geikielite (magnesium titanate), interstitial titanium (Tiᵢ), in the growth environment that most promotes this defect
functional: r2SCAN with HSE06 band edges
remark: further charges may be stable
formation energy with Fermi level at valence band top (charge +3): -9.54 eV
formation energy with Fermi level at valence band top (charge +2): -5.79 eV

Ga(IO3)3 in P63, Cl on O's site, site 6c at 0.05 0.22 0.89, in equilibrium with the phases into which the crystal would decompose
functional: r2SCAN with HSE06 band edges
formation energy with Fermi level at valence band top (charge +1): -0.16 eV
formation energy with Fermi level at valence band top (charge 0): 2.70 eV
formation energy with Fermi level at valence band top (charge -1): 5.71 eV

β-zinc diphosphide in P2₁/c, oxygen at the phosphorus position (O_P), lattice site 4e (0.08, 0.74, 0.89), growth environment where the defect forms most readily
functional: r2SCAN with HSE06 band edges
formation energy with Fermi level at valence band top (charge +1): 1.85 eV
formation energy with Fermi level at valence band top (charge 0): 2.13 eV
formation energy with Fermi level at valence band top (charge -1): 3.13 eV

ZnIn₂Se₂S₂ in P1, selenium-on-sulfur antisite defect (Se_S), 1a site, fractional coordinates 0.35, 0.37, 0.25, growth limit where the defect forms most readily
functional: r2SCAN+rVV10 with HSE06 band edges
formation energy with Fermi level at valence band top (charge 0): -0.05 eV